DFT results

CaBrCl (P2/m) by GGA-PBEsol => static dielectric constant 7.5
ordered Si0.5Ge2.5N4 (I-4) by GGA-PBE => static dielectric constant 11.6